DFT results

La1 O7 Ti3 [P21/m]
functional: r2SCAN+U
rigidity modulus: 74.8 GPa
Young's modulus: 193 GPa
lateral contraction ratio ν: 0.29
volumetric mass density: 4.96 g/cm^3
inverse volume compressibility: 143 GPa
universal elastic anisotropy (AU): 0.38